First-principles data

CaBa4Se5 (space group R-3m, No. 166)
functional: r²SCAN+rVV10
F_vib(50 K): 19 meV per atom
F_vib(100 K): 12 meV per atom
F_vib(200 K): -15 meV per atom
F_vib(298 K): -54 meV per atom
F_vib(600 K): -219 meV per atom
F_vib(1000 K): -498 meV per atom